{"compound": "La3Pt5Si", "space_group": "Imma, No. 74", "method": "r2SCAN meta-GGA", "interband contribution to ε2 at 3 eV": 13, "interband contribution to ε2 at 5 eV": 10}
{"compound": "Y3GaC", "space_group": "Pm-3m, No. 221", "method": "r2SCAN meta-GGA", "interband contribution to ε2 at 0.5 eV": 24, "interband contribution to ε2 at 0.75 eV": 18, "interband contribution to ε2 at 1 eV": 15, "interband contribution to ε2 at 1.25 eV": 14, "interband contribution to ε2 at 1.5 eV": 16, "interband contribution to ε2 at 2 eV": 16}
{"compound": "ordered Ba0.5Sr0.5Cu", "space_group": "P6_3mc, No. 186", "method": "r2SCAN+rVV10", "interband contribution to ε2 at 0.5 eV": 72, "interband contribution to ε2 at 0.75 eV": 43, "interband contribution to ε2 at 1 eV": 28, "interband contribution to ε2 at 1.25 eV": 21, "interband contribution to ε2 at 1.5 eV": 17, "interband contribution to ε2 at 2 eV": 6.5}
{"compound": "Sc4ZrIn3", "space_group": "I4/mmm, No. 139", "method": "r2SCAN meta-GGA", "interband contribution to ε2 at 3 eV": 11, "interband contribution to ε2 at 5 eV": 9.0}
{"compound": "ordered Mg0.5Zn1.5Cu", "space_group": "Cmcm, No. 63", "method": "r2SCAN meta-GGA", "interband contribution to ε2 at 0.5 eV": 105, "interband contribution to ε2 at 0.75 eV": 65, "interband contribution to ε2 at 1 eV": 45, "interband contribution to ε2 at 1.25 eV": 30, "interband contribution to ε2 at 1.5 eV": 25, "interband contribution to ε2 at 2 eV": 21}
{"compound": "ThTc4Ge2", "space_group": "Cmmm", "method": "r2SCAN meta-GGA", "interband contribution to ε2 at 0.5 eV": 37, "interband contribution to ε2 at 0.75 eV": 32, "interband contribution to ε2 at 1 eV": 18, "interband contribution to ε2 at 1.25 eV": 17, "interband contribution to ε2 at 1.5 eV": 22, "interband contribution to ε2 at 2 eV": 27}
{"compound": "ScIr2Al", "space_group": "P4/mmm, No. 123", "method": "r2SCAN meta-GGA", "interband contribution to ε2 at 3 eV": 13, "interband contribution to ε2 at 5 eV": 13}
{"compound": "L21 Au2ZrIn", "method": "r2SCAN meta-GGA", "interband contribution to ε2 at 0.5 eV": 12, "interband contribution to ε2 at 0.75 eV": 12, "interband contribution to ε2 at 1 eV": 15, "interband contribution to ε2 at 1.25 eV": 22, "interband contribution to ε2 at 1.5 eV": 34, "interband contribution to ε2 at 2 eV": 26}
{"compound": "IrCuAl2", "space_group": "Cmme", "method": "r2SCAN meta-GGA", "interband contribution to ε2 at 0.5 eV": 0.06, "interband contribution to ε2 at 0.75 eV": 2.3, "interband contribution to ε2 at 1 eV": 5.8, "interband contribution to ε2 at 1.25 eV": 10, "interband contribution to ε2 at 1.5 eV": 16, "interband contribution to ε2 at 2 eV": 27}
{"compound": "Ti2Pd9Au", "space_group": "P4/mmm, No. 123", "method": "r2SCAN meta-GGA", "interband contribution to ε2 at 3 eV": 21, "interband contribution to ε2 at 5 eV": 5.9}
{"compound": "CaRu2Si2", "space_group": "Fddd, No. 70", "method": "r2SCAN meta-GGA", "interband contribution to ε2 at 3 eV": 12, "interband contribution to ε2 at 5 eV": 6.1}
{"compound": "Pd12CuAl3", "space_group": "P4/mmm, No. 123", "method": "r2SCAN meta-GGA", "interband contribution to ε2 at 0.5 eV": 126, "interband contribution to ε2 at 0.75 eV": 69, "interband contribution to ε2 at 1 eV": 38, "interband contribution to ε2 at 1.25 eV": 29, "interband contribution to ε2 at 1.5 eV": 23, "interband contribution to ε2 at 2 eV": 22}
{"compound": "Fe2MnSb", "space_group": "Fm-3m, No. 225", "method": "r2SCAN meta-GGA", "interband contribution to ε2 at 0.5 eV": 48, "interband contribution to ε2 at 0.75 eV": 28, "interband contribution to ε2 at 1 eV": 25, "interband contribution to ε2 at 1.25 eV": 25, "interband contribution to ε2 at 1.5 eV": 26, "interband contribution to ε2 at 2 eV": 20}
{"compound": "MgSn", "space_group": "R-3m, No. 166", "method": "r2SCAN meta-GGA", "interband contribution to ε2 at 3 eV": 19, "interband contribution to ε2 at 5 eV": 2.8}
{"compound": "Sc5RuRh4", "space_group": "P4/mmm, No. 123", "method": "r2SCAN meta-GGA", "interband contribution to ε2 at 3 eV": 8.4, "interband contribution to ε2 at 5 eV": 13}
{"compound": "La2GeSi2", "space_group": "C2/m", "method": "r2SCAN meta-GGA", "interband contribution to ε2 at 3 eV": 13, "interband contribution to ε2 at 5 eV": 8.8}
{"compound": "Ti2AuAl", "space_group": "P4/mmm, No. 123", "method": "r2SCAN meta-GGA", "interband contribution to ε2 at 3 eV": 13, "interband contribution to ε2 at 5 eV": 8.0}
{"compound": "C14 Laves phase TaFe2", "method": "r2SCAN meta-GGA", "interband contribution to ε2 at 0.5 eV": 73, "interband contribution to ε2 at 0.75 eV": 52, "interband contribution to ε2 at 1 eV": 43, "interband contribution to ε2 at 1.25 eV": 34, "interband contribution to ε2 at 1.5 eV": 31, "interband contribution to ε2 at 2 eV": 33}
{"compound": "YIrSi2", "space_group": "Immm, No. 71", "method": "r2SCAN meta-GGA", "interband contribution to ε2 at 0.5 eV": 38, "interband contribution to ε2 at 0.75 eV": 26, "interband contribution to ε2 at 1 eV": 22, "interband contribution to ε2 at 1.25 eV": 20, "interband contribution to ε2 at 1.5 eV": 17, "interband contribution to ε2 at 2 eV": 14}
{"compound": "ordered Mg0.8Zn0.2Au", "space_group": "P4/mmm, No. 123", "method": "r2SCAN meta-GGA", "interband contribution to ε2 at 0.5 eV": 46, "interband contribution to ε2 at 0.75 eV": 22, "interband contribution to ε2 at 1 eV": 19, "interband contribution to ε2 at 1.25 eV": 25, "interband contribution to ε2 at 1.5 eV": 33, "interband contribution to ε2 at 2 eV": 15}
{"compound": "MgPd6Cu5", "space_group": "Cmmm, No. 65", "method": "r2SCAN meta-GGA", "interband contribution to ε2 at 3 eV": 9.5, "interband contribution to ε2 at 5 eV": 5.8}
{"compound": "ZrPd8Al2", "space_group": "C2/m, No. 12", "method": "r2SCAN meta-GGA", "interband contribution to ε2 at 0.5 eV": 91, "interband contribution to ε2 at 0.75 eV": 52, "interband contribution to ε2 at 1 eV": 37, "interband contribution to ε2 at 1.25 eV": 27, "interband contribution to ε2 at 1.5 eV": 22, "interband contribution to ε2 at 2 eV": 21}
{"compound": "RhCuAgZn", "space_group": "F-43m", "method": "r2SCAN meta-GGA", "interband contribution to ε2 at 3 eV": 12, "interband contribution to ε2 at 5 eV": 5.3}
{"compound": "Hf2Ni6Ga", "space_group": "P-3m1", "method": "r2SCAN meta-GGA", "interband contribution to ε2 at 0.5 eV": 82, "interband contribution to ε2 at 0.75 eV": 52, "interband contribution to ε2 at 1 eV": 39, "interband contribution to ε2 at 1.25 eV": 33, "interband contribution to ε2 at 1.5 eV": 32, "interband contribution to ε2 at 2 eV": 24}
{"compound": "TaNb2W5", "space_group": "I4/mmm", "method": "r2SCAN meta-GGA", "interband contribution to ε2 at 0.5 eV": 47, "interband contribution to ε2 at 0.75 eV": 31, "interband contribution to ε2 at 1 eV": 26, "interband contribution to ε2 at 1.25 eV": 28, "interband contribution to ε2 at 1.5 eV": 28, "interband contribution to ε2 at 2 eV": 19}
{"compound": "Ti2CrGe2", "space_group": "P4/mbm, No. 127", "method": "r2SCAN meta-GGA", "interband contribution to ε2 at 3 eV": 14, "interband contribution to ε2 at 5 eV": 10}
{"compound": "Y3NiAl3Sn2", "space_group": "P-62m", "method": "r2SCAN meta-GGA", "interband contribution to ε2 at 0.5 eV": 19, "interband contribution to ε2 at 0.75 eV": 13, "interband contribution to ε2 at 1 eV": 17, "interband contribution to ε2 at 1.25 eV": 20, "interband contribution to ε2 at 1.5 eV": 27, "interband contribution to ε2 at 2 eV": 19}
{"compound": "CaY2Zn", "space_group": "P4/mmm, No. 123", "method": "r2SCAN meta-GGA", "interband contribution to ε2 at 3 eV": 6.1, "interband contribution to ε2 at 5 eV": 4.6}
{"compound": "LaZn", "space_group": "Pmma, No. 51", "method": "r2SCAN meta-GGA", "interband contribution to ε2 at 0.5 eV": 48, "interband contribution to ε2 at 0.75 eV": 34, "interband contribution to ε2 at 1 eV": 34, "interband contribution to ε2 at 1.25 eV": 35, "interband contribution to ε2 at 1.5 eV": 30, "interband contribution to ε2 at 2 eV": 20}
{"compound": "Zr5ZnGe3", "space_group": "P6_3/mcm, No. 193", "method": "r2SCAN meta-GGA", "interband contribution to ε2 at 3 eV": 14, "interband contribution to ε2 at 5 eV": 12}
{"compound": "Pd7GeP2", "space_group": "I4/mmm", "method": "r2SCAN meta-GGA", "interband contribution to ε2 at 0.5 eV": 41, "interband contribution to ε2 at 0.75 eV": 30, "interband contribution to ε2 at 1 eV": 55, "interband contribution to ε2 at 1.25 eV": 36, "interband contribution to ε2 at 1.5 eV": 28, "interband contribution to ε2 at 2 eV": 19}
{"compound": "LaRh2GeSb", "space_group": "P4/nmm, No. 129", "method": "r2SCAN meta-GGA", "interband contribution to ε2 at 3 eV": 9.6, "interband contribution to ε2 at 5 eV": 7.1}